DFT results

crystal, space group, system, method, rigidity modulus [GPa], Young's modulus (Y) [GPa]
Cs2MgBe2Se4, "P4_2/mcm, No. 132", -, r²SCAN+rVV10, 24.1, 58.7
HfAu, "P4/nmm, No. 129", -, r²SCAN, 67, 175
W2CoNiSi2, "Ama2, No. 40", -, r²SCAN, 172.9, 435
GdAu2, "Fddd, No. 70", -, r²SCAN, 30, 81
Sc7Co2Te2, "Imm2, No. 44", treated as non-magnetic, r²SCAN, 35, 91.5
ThCl2F2, "C2/m, No. 12", -, r²SCAN+rVV10, 25, 64
ScRu2In, Fm-3m, -, r²SCAN, 63, 168
Dy2PtAu3In2, "Pn-3m, No. 224", -, GGA-PBE, 19.6, 55
Gd2Bi, "P4/nmm, No. 129", -, r²SCAN, 28, 72
ZrIrGa2, Cmcm, -, r²SCAN, 65, 171
Li5Sc2Nb2C3, "P-3m1, No. 164", -, r²SCAN, 27, 66
MgW2O6, "P4_2/mnm, No. 136", -, r²SCAN, 114, 289
CsCl-type HfCo, -, -, r²SCAN, 86, 216
Eu3Ga4Si2, "P-62m, No. 189", -, r²SCAN, 51.7, 120
BaAl2TeI6, P1, -, r²SCAN+rVV10, 5.7, 14.7
Lu4HfTl3, "I4/mcm, No. 140", -, r²SCAN, 37, 94
Rb2CeBr5, "Pnma, No. 62", -, r²SCAN+U, 9, 22
Zr6Rh2Au, "I4/mcm, No. 140", -, r²SCAN, 17, 48
EuTa2O6, "P4/mmm, No. 123", -, r²SCAN, 96, 252
lithium cyanide, "Pnma, No. 62", -, GGA-PBE, 4.5, 12
ThCo2B6, "Immm, No. 71", -, r²SCAN, 163.8, 401
L10 NiPt, P4/mmm, -, r²SCAN, 100, 263
Ba2ZnTeO6, "Fm-3m, No. 225", -, r²SCAN, 60, 156
Sc3Pb, "Pm-3m, No. 221", -, r²SCAN, 42, 104
AcZnGe, "P-6m2, No. 187", -, r²SCAN+rVV10, 55, 131
SmPt2In, P63/mmc, -, GGA-PBE, 38.8, 105
RhPtSi2, "P2_1/m, No. 11", -, r²SCAN, 102, 261
MgTi3CN3, "Pm-3m, No. 221", -, r²SCAN, 210, 497
LiAc2FeO6, "Fm-3m, No. 225", -, r²SCAN+U, 90.9, 227
CoPa2O6, "C2/m, No. 12", -, r²SCAN+U, 59, 159
YB3, "Pbam, No. 55", -, GGA-PBE, 111, 267
MoNiP, P-62m, -, GGA-PBE, 95, 253